Calculated properties

orthorhombic Co2O3 [No. 61] / r2SCAN+U / avg. Bader vol. (Co): 7.2 Å^3 / avg. Bader vol. (O): 9.1 Å^3
BaSrFeTaO6 [F-43m] / AK13 (remark: not the ground state) / net magnetic moment μ: 0.50 μB/atom
amorphous B2O3-Al2O3 (molar ratio 65:35) / r2SCAN+rVV10 (remark: a learned potential made the glass) / κ_min (Cahill-Pohl, 300 K): 1.1 W/m·K / high-temperature minimum thermal conductivity (Cahill model): 1.3 W/m·K / longitudinal acoustic velocity: 5.56 km s⁻¹ / transverse sound speed cT: 3.18 km s⁻¹
orthorhombic Ni8Al2As [No. 71] / DFT-r2SCAN / As 4p PDOS per atom integrated over occupied states: 3.8 / centre of gravity of the occupied As 4p states with respect to the Fermi energy: -5.47 eV
Heusler Cu2ZrAl / DFT-r2SCAN / Tc with μ* = 0.10: 0.36 K / Tc with μ* = 0.16: 0.00 K
tetragonal Ag2InGaS4 [No. 82], S vacancy defect / DFT-HSE06 / charge-state transition level (2+/0) referenced to the VBM: 0.75 eV / charge-state transition level (2+/0) under the CBM: 1.08 eV / charge-state transition level (0/-) referenced to the VBM: 1.82 eV / charge-state transition level (0/-) under the CBM: 0.01 eV
Fr2OsO2F4 [C2/m] / r2SCAN shifted to the HSE06 gap / long-wavelength refractive index: 1.76 / electronic contribution to the dielectric constant: 3.11 / refractive index at a wavelength of 589 nm: 1.80 / long-wavelength birefringence: 0.394 / optical birefringence at 589 nm: 0.446 / Abbe coefficient: 29
monoclinic WMo2Te6 [No. 12], under biaxial strain of -1.2% in the (001) plane / rVV10 / calculated E_gap: 0.00 eV
L12 YPd3 [Pm-3m] / phonons alone in r2SCAN, at 300 K / electron mean free path at 300 K: 26.4 nm
cubic Pd7Sn [No. 225], Sb incorporated on the Sn sublattice, 1/4 substitution / BEEF-vdW / D(E) averaged from about 0.4 eV below to about 0.4 eV above EF: 1.192 states/eV per atom
monoclinic Y2UPu3N6 [No. 12] / DFT-r2SCAN / electron effective mass m*: 3.20 m₀
orthorhombic CuInZrSe3 [No. 63], Cu vacancy defect / DFT-HSE06 / charge-state transition level (0/-) referenced to the VBM: 0.00 eV / charge-state transition level (0/-) under the CBM: 0.79 eV